Simulation summary

r2SCAN+U+rVV10 gives barium vanadium oxide (BaVO$_3$) (Cmc2$_1$, orthorhombic) a volume of the unit cell (Z = 4) of 344.2 Å³.
r2SCAN predicts that LiYZn2 (Fm-3m) has a volume of the unit cell of 302.4 Å³ and a number of formula units Z of 4.
MACE-MPA-0 (machine-learned potential) gives silver oxide (Ag$_3$O$_4$) (P2$_1$/c, monoclinic) a volume of the unit cell (14 atoms) of 192.0 Å³.
MACE-MPA-0 (machine-learned potential) predicts that CuNi2O3 (I4/mmm) has a volume of the unit cell of 114.3 Å³ and a number of atoms in the cell of 12.
PBE predicts that sodium lithium bromide (Na$_4$LiBr$_5$) (I4/mmm, tetragonal) has a volume of the unit cell of 526.1 Å³, a number of atoms in the cell of 20 and a volume per atom of 26.31 Å³.
r2SCAN gives indium aluminum arsenide (In$_3$AlAs$_4$) (Cc, monoclinic) a volume of the unit cell of 862.2 Å³ and a number of atoms in the cell of 32.
HSE06 predicts that Y4Ni2ZnGa (R-3m) has a volume of the unit cell (hexagonal axes, 24 atoms) of 507.8 Å³.
PBEsol predicts that CeFeSi (P4/nmm) has a volume of the unit cell (6 atoms) of 104.7 Å³ and a volume per atom of 17.45 Å³.